First-principles data

Pb₂SnZnS₄ (space group Pm), external pressure of 2 GPa | r2SCAN | volume per atom 26.2 Å³/atom
YMgAl₄ (space group Immm) | r2SCAN | modulus of elasticity in shear 55.1 GPa | Young's modulus of elasticity 130 GPa | Poisson's ratio 0.18 | density ρ 3.08 g/cm3 | K 65.9 GPa | universal anisotropy 0.31 [observed: YMgAl4 (MgZn2 type, P63/mmc): density = 3.48 g/cm³ (X-ray density, X-ray diffraction)]
Mg3IrO6 (space group R-3), at 600 K | r2SCAN | intragranular κ_lat along the a axis (grain size 100 nm) 2.6 W/m·K | intragranular κ_lat along the b axis (grain size 100 nm) 2.6 W/m·K | single-grain lattice thermal conductivity κl (c axis, 100 nm grain) 2.3 W/m·K
ZnSiN₂ (space group I4̄2d), +1.2% biaxial strain parallel to (001) | PBEsol | softest optical mode frequency at q = 0 (negative if unstable) 178.3 1/cm | average high-frequency dielectric constant 5.253 | average κL at 300 K 47.05 W/m·K | κL (⊥ c, 300 K) 46.09 W/m·K | κL,c(300 K) 48.97 W/m·K | lattice thermal conductivity (κxx + κyy + κzz)/3 at 300 K with one isotope per element 49.16 W/m·K
PbCaF₄ (space group I4₁/amd) | r²SCAN+rVV10+SOC | formation energy -3.35 eV atom⁻¹
(100) lacunar spinel GaTi₄S₈ surface, 2 S termination above 2 S and 2 Ti | r2SCAN | atom-projected moment m of the Ti atoms closest to the surface 0.32 Bohr magnetons
La₂Pd₅Si₃ (space group Cmc2₁) | r2SCAN | La 5d contribution to N(EF) in states per eV per La atom 0.84 | La 4f contribution to N(EF) in states per eV per La atom 0.090 | Pd 4d contribution to N(EF) in states per eV per Pd atom 0.28 | Si 3p contribution to N(EF) in states per eV per Si atom 0.60
YAcCo₄B₄ (space group P4/mmm) | r2SCAN | L* 75 | a* (CIELAB colour) 2 | CIELAB b* (+ yellow, − blue) 8 | metric chroma C*ab 8
Ba₂TiSnO₆ (space group C2/m), keeping the Ba₂PbSnO₆ lattice | r2SCAN | calculated lowest direct bandgap 2.523 eV
TiNb₂MoO₆ (space group R3), keeping the TiV₂MoO₆ lattice | PBEsol+DMFT | largest lasting magnetic moment of any d shell in the paramagnetic regime 0.595 Bohr magnetons | largest unscreened (instantaneous) d-shell local moment 1.596 Bohr magnetons | quasiparticle mass enhancement 1.491
BaZnMnF6 (space group P312) | r²SCAN+U | me* in the ab plane 0.53 m_0 | electron effective mass me* along the c direction 0.57 m_0
NaAgF₅ (space group C2/c) | r2SCAN | width of the hyperbolic region 3.10 eV | mean imaginary part of the interband dielectric function from 800 to 2500 nm 0.13
EuCl₂ (space group Pnma) | r²SCAN+rVV10 | averaged Eu self-IFC 75 N/m | averaged Cl self-IFC 61 N/m
an amorphous solid of 80.0% TeO2, 10.0% Li2O, 10.0% Nb2O5 by moles | r²SCAN+rVV10 (remark: a learned potential made the glass) | harmonic vibrational heat capacity per unit mass at 500 K 0.484 kJ/(kg K) | harmonic vibrational heat capacity per unit mass at 600 K 0.499 kJ/(kg K)
NaMg3(HPO4)2(PO4) (space group C2/c) | r2SCAN | elastic tensor component C11 173 GPa | elastic tensor component C12 48.7 GPa | elastic tensor component C13 65.1 GPa | elastic tensor component C22 217 GPa | elastic tensor component C23 66.0 GPa | elastic tensor component C33 208 GPa
BaB₄Se₇ (space group Pmn2₁) | r2SCAN | Ba 5p PDOS per atom integrated over occupied states 6.0 | barycentre of the filled part of the Ba 5p band referenced to the valence band edge Ev -12.64 eV | B 2p PDOS per atom integrated over occupied states 2.4 | Se 4p PDOS per atom integrated over occupied states 4.3 | barycentre of the filled part of the Se 4p band referenced to the valence band edge Ev -2.99 eV
Ag3InP2O8 (space group C2/m), +3% biaxial strain in the (001) plane, other dimensions held | r2SCAN (remark: doubtful) | hole conductivity effective mass (directional harmonic mean) 3.890 m_0
Hf2Mo3Si4 (space group P21/c) | r2SCAN | intraband plasma frequency 2.75 eV | root mean square (RMS) electron velocity on the Fermi surface 2.71 ×10⁵ m/s | ρ0λ product 19.2 ×10⁻¹⁶ Ω m² | smallest principal plasma frequency 2.48 eV | maximum plasma frequency 2.89 eV | ρλ product along the best axis 17.2 ×10⁻¹⁶ Ω m²
Nb2PN (space group P63/mmc) | vdW-DF-cx | electronic DOS in a window of about ±0.4 eV centered on the Fermi energy 0.551 states/eV per atom
CaYbAsCl (space group R3m) | r²SCAN+rVV10 | absolute value of the nuclear quadrupole coupling constant of arsenic 34.2 MHz | highest nuclear quadrupole resonance frequency of arsenic 17.1 MHz | electric field gradient Vzz at Cl -2.95 ×10²¹ V/m² | EFG asymmetry parameter η at the Cl site 0.00 | absolute value of the nuclear quadrupole coupling constant of chlorine 5.82 MHz | highest nuclear quadrupole resonance frequency of chlorine 2.91 MHz
(130) Ba₂InGaO₅ surface (space group Imma), a half layer of Ga termination above O | r2SCAN | outward displacement of the outermost Ga atoms relative to the slab centre -0.10 Å
Ba₂SrY₂Cu₂PtO₁₀ (space group C2/m) | r2SCAN | rms vibrational amplitude of Y in the a direction at 298 K 0.067 Å | rms vibrational amplitude of Y in the b direction at 298 K 0.065 Å | square root of the c-axis mean-square displacement (MSD) of Y at 298 K 0.066 Å | rms vibrational amplitude of Cu in the a direction at 298 K 0.069 Å | rms vibrational amplitude of Cu in the b direction at 298 K 0.069 Å | square root of the c-axis mean-square displacement (MSD) of Cu at 298 K 0.073 Å
L12 YAl₃ (space group Pm3̄m) | r²SCAN, harmonic | lowest zone-centre optical mode frequency calculated with r2SCAN (negative if imaginary) 181 1/cm | max. phonon frequency at q = 0 (r2SCAN, without NAC) 302 1/cm | r2SCAN frequency of the softest cell-doubling mode (imaginary shown as negative) 111 1/cm | wavenumber of the largest imaginary mode at the r²SCAN level (written as negative, 0 if absent) 0 1/cm | max. phonon freq. (r2SCAN) 308 1/cm | first moment of the normalized r2SCAN phonon density of states 215 1/cm
cubic ZnTe(110)/triclinic Mg₂V₂O₇(001) junction | r²SCAN+rVV10 | ideal work of separation 0.29 J m⁻² | closest atomic contact across the interface 2.01 Å | dipole-induced potential shift at the interface 0.66 eV